DFT results

Within r²SCAN, SnAuLa (space group #186) is found to have an average Bader charge of La of 1.57 e, an average Bader charge of Au of -1.20 e and an average Bader charge of Sn of -0.37 e.